DFT results

At the r²SCAN level, Eu3Sc2O7 (Cmc21) shows a N_5d(EF) of Eu in states/(eV·Eu atom) of 0.023, a N_4f(EF) of Eu in states/(eV·Eu atom) of 3.63, a N_3d(EF) of Sc in states/(eV·Sc atom) of 0.022 and a N_2p(EF) of O in states/(eV·O atom) of 0.088.
According to r²SCAN, Mn2Au8Al (C2/m) has a N_3d(EF) of Mn in states/(eV·Mn atom) of 0.27, a N_5d(EF) of Au in states/(eV·Au atom) of 0.065 and a N_3p(EF) of Al in states/(eV·Al atom) of 0.36.
At the r²SCAN level, Mo15N16 (Cm) shows a N_4d(EF) of Mo in states/(eV·Mo atom) of 0.49 and a N_2p(EF) of N in states/(eV·N atom) of 0.11.
At the r²SCAN level, MgMoRu2 (P4/mmm) shows a N_4d(EF) of Mo in states/(eV·Mo atom) of 0.85 and a N_4d(EF) of Ru in states/(eV·Ru atom) of 0.43.
At the r²SCAN level, Ca2Cu2Al (Immm) shows a N_3d(EF) of Ca in states/(eV·Ca atom) of 0.35, a N_3d(EF) of Cu in states/(eV·Cu atom) of 0.082 and a N_3p(EF) of Al in states/(eV·Al atom) of 0.71.
At the r²SCAN level, YCo2SiB (I4mm) shows a N_4d(EF) of Y in states/(eV·Y atom) of 0.55, a N_3d(EF) of Co in states/(eV·Co atom) of 0.46, a N_3p(EF) of Si in states/(eV·Si atom) of 0.22 and a N_2p(EF) of B in states/(eV·B atom) of 0.11.
According to r²SCAN, Nb3AuSn (P21/m) has a N_4d(EF) of Nb in states/(eV·Nb atom) of 0.71, a N_5d(EF) of Au in states/(eV·Au atom) of 0.15, a N_5s(EF) of Sn in states/(eV·Sn atom) of 0.027 and a N_5p(EF) of Sn in states/(eV·Sn atom) of 0.12.
At the r²SCAN level, Sc12PdIn3 (P4/mmm) shows a N_3d(EF) of Sc in states/(eV·Sc atom) of 0.88, a N_4d(EF) of Pd in states/(eV·Pd atom) of 0.23, a N_5s(EF) of In in states/(eV·In atom) of 0.006 and a N_5p(EF) of In in states/(eV·In atom) of 0.24.